Sn2As2Te5 (P-3m1); r²SCAN; r2SCAN E_g w/o SOC: 0.15 eV
amorphous Si70P30 oxide; r²SCAN+rVV10 (remark: a learned potential made the glass); vibrational specific heat (harmonic, T = 500 K): 0.962 J/g·K; vibrational specific heat (harmonic, T = 600 K): 1.03 J/g·K
Al1 Pd1 Ti1 (#194); r²SCAN; enthalpy of formation: -0.7 eV atom⁻¹
Be3 S3 Se1 Sn1 (#25); B3PW91; calculated smallest valence-to-conduction band gap at the same k-point: 1.816 eV